## rubidium iridium nitride Rb2IrN2 in #164
r²SCAN results
volumetric mass density: 5.11 g/cc
ΔE vs. competing phases: 91 meV per atom
DOS(EF): 0.19 per eV per atom

## RuOsSi3 in Pbcn
r²SCAN results
volumetric mass density: 9.00 g/cc
ΔE vs. competing phases: 5 meV per atom
cohesive energy: 6.21 eV per atom

## sodium ruthenium germanide Na4RuGe in #129
r²SCAN results
volumetric mass density: 2.49 g/cc
cohesive energy: 2.50 eV per atom
DOS(EF): 0.498 per eV per atom

## sodium aluminum gallium sulfide Na2AlGaS4 in #82
r²SCAN results
volumetric mass density: 2.487 g/cc
average nearest-neighbor distance: 2.389 Å
a: 6.306 Å
lattice parameter c: 9.100 Å
mean bond length between the Na site and its 4 nearest neighbours: 2.779 Å

## GeIr2O6 in #14
r²SCAN results
volumetric mass density: 10.00 g/cc
ΔE vs. competing phases: 9 meV per atom
cohesive energy: 5.14 eV per atom
DOS(EF): 0.33 per eV per atom

## mercury beryllium selenide Hg4BeSe5 in #82
r²SCAN results
volumetric mass density: 7.59 g/cc
ΔE vs. competing phases: 25 meV per atom
cohesive energy: 2.20 eV per atom

## BCAO in #148
r2SCAN+U results
volumetric mass density: 5.19 g/cc
ΔE vs. competing phases: -28 meV per atom

## TaAsO4 in #33
r²SCAN results
volumetric mass density: 6.66 g/cc
ΔE vs. competing phases: 31 meV per atom
cohesive energy: 5.96 eV per atom

## ordered SnSb0.5As0.5 in #166
r²SCAN results
volumetric mass density: 6.85 g/cc
ΔE vs. competing phases: 57 meV per atom
cohesive energy: 2.98 eV per atom
DOS(EF): 0.33 per eV per atom

## non-crystalline Si18.8Al17.4O63.8
r2SCAN+rVV10 results
remark: a learned potential made the glass
gravimetric density: 2.583 g/cc
Young's modulus (Y): 82.257 GPa
average coordination number of the cations: 4.191
average nearest-neighbor bond length: 1.711 Å
energy of formation: -3.036 eV per atom

## non-crystalline germanium-antimony-tellurium-selenium (17 at.% Ge, 25 at.% Sb, 37 at.% Te and 21 at.% Se)
r2SCAN+rVV10 results
remark: a learned potential made the glass
gravimetric density: 5.476 g/cc
Young's modulus (Y): 21.7 GPa
mean coordination number ⟨r⟩: 2.74
average nearest-neighbor bond length: 2.737 Å
energy of formation: -0.0534 eV per atom

## Ta2MoSeS5 in Cm
optB86b-vdW results
volumetric mass density: 6.71 g/cc
ΔE vs. competing phases: 18 meV per atom
DOS(EF): 0.60 per eV per atom

## non-crystalline germanium-tellurium-selenium-sulfur (41 at.% Ge, 19 at.% Te, 18 at.% Se and 22 at.% S)
r2SCAN+rVV10 results
remark: a learned potential made the glass
gravimetric density: 4.385 g/cc
Young's modulus (Y): 24.491 GPa
mean coordination number ⟨r⟩: 2.813
average nearest-neighbor bond length: 2.448 Å
energy of formation: -0.123 eV per atom

## NbCu3 in Pm-3m
GGA-PBEsol results
volumetric mass density: 8.760 g/cc
average nearest-neighbor distance: 2.669 Å
a: 3.774 Å
mean bond length between the Cu site and its 12 nearest neighbours: 2.669 Å

## Rb2Zn3(P2O7)2 in #4
r²SCAN results
volumetric mass density: 3.44 g/cc

## MgZr4O4N in #87, no spin
r²SCAN results
volumetric mass density: 6.72 g/cc
cohesive energy: 6.49 eV per atom
DOS(EF): 0.345 per eV per atom